DFT results

Compound	Space group	Method	Result
RaZr2O5	C2/m	r2SCAN	conventional cell volume (48 atoms) 745.4 Å³
NaGa2Br3	I4/mmm	r2SCAN+rVV10	conventional cell volume (12 atoms) 343.7 Å³
KNaZn3O4	Cm	r2SCAN	conventional cell volume 240.5 Å³; number of atoms in the cell 18
Nb2VRh	Ama2	r2SCAN	conventional cell volume 254.1 Å³; number of atoms in the cell 16
Hf4Zr2VSb2	Amm2	r2SCAN	conventional cell volume 383.6 Å³; number of atoms in the cell 18; volume per atom 21.31 Å³
Lu3In3Te5Se	Cm	PET-OMAD-S (machine-learned potential)	conventional cell volume 722.5 Å³; number of atoms in the cell 24
SrAl2ThO6	R32	r2SCAN	conventional cell volume (hexagonal axes) 321.9 Å³; number of atoms in the cell 30
Cu2Ge2Te3	Cm	r2SCAN+rVV10	conventional cell volume 724.1 Å³; number of formula units Z 4
Li2BaTe2	P-3m1	r2SCAN+rVV10	conventional cell volume (5 atoms) 156.0 Å³
CdCu2O3	Pmmn	optB88-vdW	conventional cell volume (12 atoms) 144.0 Å³
MgO4	P2/m	LDA	conventional cell volume 53.35 Å³; number of atoms in the cell 5
Ba3NF3	Pm-3m	vdW-DF3-opt2	conventional cell volume 168.1 Å³; number of formula units Z 1